First-principles data

We ran PET-OMAD-S (machine-learned potential) on In2Ga5As6Sb (space group R3m) and found that its cell volume (hexagonal axes, 42 atoms) is 1054 Å³.
When PbB2O4 (space group Pbcn) is calculated with DFT-r2SCAN, the volume of the conventional unit cell (28 atoms) is 350.6 Å³.
We ran DFT (LDA) on Ti3Cu2 (space group I4/mmm) and found that its volume of the conventional unit cell (10 atoms) is 138.3 Å³.
When SnGe2STe2 (space group P3m1) is calculated with r2SCAN-L, the unit-cell volume is 166.2 Å³, the number of atoms in the cell is 6 and the volume per atom is 27.70 Å³.
When NbPd4Au (space group C2/m) is calculated with DFT-r2SCAN, the cell volume (12 atoms) is 187.2 Å³.
We ran r2SCAN+rVV10 on Sc3CuGa2 (space group P-3m1) and found that its unit cell volume (12 atoms) is 215.5 Å³.
When MoSSe (space group P-6m2) is calculated with PET-MAD-S 1.6+D3(BJ) (machine-learned potential), the conventional cell volume is 114.8 Å³, the number of formula units Z is 2 and the volume per atom is 19.14 Å³.
When Al2Sn3N4 (space group P3m1) is calculated with r2SCAN+rVV10, the unit cell volume is 1246 Å³ and the number of formula units Z is 8.
When PtPdNi2Si2 (space group P4mm) is calculated with PET-OMat-S (machine-learned potential), the volume of the conventional unit cell is 77.14 Å³ and the number of formula units Z is 1.
We ran r2SCAN+U on Li3NiF6 (space group P1) and found that its volume of the unit cell (10 atoms) is 94.80 Å³.
When BeGaAlSbAsTe (space group P3m1) is calculated with r2SCAN+rVV10, the cell volume V (6 atoms) is 147.4 Å³ and the volume per atom is 24.57 Å³.
When Ag3Cu (space group P-6m2) is calculated with DFT-r2SCAN, the unit-cell volume is 63.87 Å³ and the number of atoms in the cell is 4.